First-principles data

cubic LiSr4Rh3H12 (Im-3m, No. 229) by DFT (r2SCAN) => energy above hull 19 meV/atom, cohesive energy 3.27 eV/atom, states at Fermi level 0.22 per eV per atom, unenhanced Sommerfeld coefficient 10.4 mJ/(mol K²), density 5.15 g/cm³
YZrPSe (R3m) by DFT (r2SCAN) => energy above hull 100 meV/atom, cohesive energy 5.67 eV/atom, states at Fermi level 0.27 per eV per atom, unenhanced Sommerfeld coefficient 2.56 mJ/(mol K²), density 5.60 g/cm³
Pd3S (Cmcm) by DFT (r2SCAN) => energy above hull 0.0 meV/atom, cohesive energy 4.08 eV/atom, states at Fermi level 0.25 per eV per atom, unenhanced Sommerfeld coefficient 2.32 mJ/(mol K²), density 9.24 g/cm³; vs measured: Pd3S (Ama2): density = 9.58 g/cm³ (single crystal)
orthorhombic MgAl (Cmcm, No. 63) by DFT (r2SCAN) => energy above hull 39 meV/atom, cohesive energy 2.63 eV/atom, states at Fermi level 0.37 per eV per atom, unenhanced Sommerfeld coefficient 1.74 mJ/(mol K²), density 2.21 g/cm³
hexagonal Hf2CoAl3 (P63/mmc, No. 194) by DFT (r2SCAN) => energy above hull 0.0 meV/atom, cohesive energy 5.23 eV/atom, states at Fermi level 0.50 per eV per atom, unenhanced Sommerfeld coefficient 7.02 mJ/(mol K²), density 8.53 g/cm³, formation energy with spin-orbit coupling -0.524 eV/atom
monoclinic RbTe6 (C2/c, No. 15) by r2SCAN+rVV10 => energy above hull 8 meV/atom, cohesive energy 2.58 eV/atom, states at Fermi level 0.13 per eV per atom, unenhanced Sommerfeld coefficient 2.17 mJ/(mol K²), density 5.64 g/cm³, formation energy with spin-orbit coupling -0.313 eV/atom
Mg4AgZn (I422) by DFT (r2SCAN) => energy above hull 22 meV/atom, cohesive energy 1.97 eV/atom, states at Fermi level 0.31 per eV per atom, unenhanced Sommerfeld coefficient 4.32 mJ/(mol K²), density 3.76 g/cm³
HfPd4Zn3 (Pmma) by DFT (r2SCAN) => energy above hull 20 meV/atom, cohesive energy 4.03 eV/atom, states at Fermi level 0.28 per eV per atom, unenhanced Sommerfeld coefficient 5.28 mJ/(mol K²), density 11.09 g/cm³, formation energy with spin-orbit coupling -0.627 eV/atom
tetragonal Ca2Sc2Sb2P (I4/mmm, No. 139) by r2SCAN+rVV10 => energy above hull 98 meV/atom, cohesive energy 4.37 eV/atom, states at Fermi level 0.60 per eV per atom, unenhanced Sommerfeld coefficient 9.80 mJ/(mol K²), density 3.90 g/cm³, formation energy with spin-orbit coupling -1.224 eV/atom
Mg3Zn8Al (R3m) by DFT (r2SCAN) => energy above hull 47 meV/atom, cohesive energy 1.79 eV/atom, states at Fermi level 0.29 per eV per atom, unenhanced Sommerfeld coefficient 8.3 mJ/(mol K²), density 5.44 g/cm³
tetragonal NiRhGa2 (P4/mmm, No. 123) by DFT (r2SCAN) => energy above hull 47 meV/atom, cohesive energy 4.46 eV/atom, states at Fermi level 0.48 per eV per atom, unenhanced Sommerfeld coefficient 4.52 mJ/(mol K²), density 9.79 g/cm³
tetragonal BaAc2Tl3 (P4/mmm, No. 123) by DFT (r2SCAN) => energy above hull 23 meV/atom, cohesive energy 3.05 eV/atom, states at Fermi level 0.74 per eV per atom, unenhanced Sommerfeld coefficient 10.56 mJ/(mol K²), density 9.15 g/cm³, formation energy with spin-orbit coupling -0.546 eV/atom
orthorhombic CrFe2AlB4 (Pmmm, No. 47) by DFT (r2SCAN) => energy above hull 27 meV/atom, cohesive energy 5.45 eV/atom, states at Fermi level 0.32 per eV per atom, unenhanced Sommerfeld coefficient 6.00 mJ/(mol K²), density 5.69 g/cm³
ZrTaMo2 (Imm2) by DFT (r2SCAN) => energy above hull 93 meV/atom, cohesive energy 6.28 eV/atom, states at Fermi level 0.78 per eV per atom, unenhanced Sommerfeld coefficient 7.36 mJ/(mol K²), density 10.94 g/cm³, formation energy with spin-orbit coupling -0.060 eV/atom
tetragonal Ca2Au7Ga (P-4m2, No. 115) by DFT (r2SCAN) => energy above hull 75 meV/atom, cohesive energy 3.59 eV/atom, states at Fermi level 0.28 per eV per atom, unenhanced Sommerfeld coefficient 6.6 mJ/(mol K²), density 12.11 g/cm³, formation energy with spin-orbit coupling -0.498 eV/atom
orthorhombic YCo2GaC (Cmcm, No. 63) by DFT (r2SCAN) => energy above hull 39 meV/atom, cohesive energy 5.15 eV/atom, states at Fermi level 0.53 per eV per atom, unenhanced Sommerfeld coefficient 6.30 mJ/(mol K²), density 7.01 g/cm³